Simulation summary

Within DFT (r2SCAN), trigonal Pd-Cu-Al compound Pd4Cu3Al2 [P-3m1, No. 164] is found to have an energy above the ground-state hull of 30 meV/atom, an energy of cohesion of 4.46 eV atom⁻¹, a DOS at EF of 0.19 per eV per atom, a band-structure Sommerfeld coefficient γ_band of 3.96 mJ/(mol K²) and a ρ of 9.25 g cm⁻³.

Within DFT (r2SCAN), monoclinic Zr-Pt-Au compound Zr2PtAu [P2_1/m, No. 11] is found to have an energy above the ground-state hull of 13 meV/atom, an energy of cohesion of 6.01 eV atom⁻¹, a DOS at EF of 0.66 per eV per atom, a band-structure Sommerfeld coefficient γ_band of 6.24 mJ/(mol K²), a ρ of 12.03 g cm⁻³ and a formation energy E_f calculated with spin–orbit coupling (SOC) of -0.915 eV atom⁻¹.